| crystal | symmetry | method | result |
|---|---|---|---|
| CrSnSbO6 | P42nm | r²SCAN+U | Pugh ratio (K/G) 1.96; longitudinal wave speed cL 7.55 km/s; transverse sound velocity 4.16 km/s; Debye-averaged speed of sound 4.63 km/s; Debye characteristic temperature 616 K; minimal lattice thermal conductivity (k_min) 1.8 W/(m K) |
| MgMnNi4 | F-43m | r²SCAN | N(EF) 0.74 per eV per atom |